Calculated properties

We ran r2SCAN on Ca3CoC4 (C2/m) and found that its unit cell volume is 244.4 Å³, its number of atoms in the cell is 16 and its volume per atom is 15.27 Å³.